Q: What does MACE-MPA-0 (machine-learned potential) give for rhombohedral In₆GaAs₂Sb₅ (space group R3m, no. 160)?
A: The unit cell volume (hexagonal axes) is 1405 Å³ and the number of atoms in the cell is 42.

Q: What does HSEsol give for Y7Al24CrO48 (space group C2)?
A: The unit cell volume (160 atoms) is 1654 Å³ and the volume per atom is 10.34 Å³.

Task: estimate the DFT (PBEsol) result for orthorhombic MgBi₂O₅ (space group Cmcm, no. 63).
Answer: unit cell volume (32 atoms) 496.0 Å³

Task: estimate the optB88-vdW result for CrB-type scandium monosilicide.
Answer: unit cell volume 144.8 Å³, number of atoms in the cell 8 and volume per atom 18.10 Å³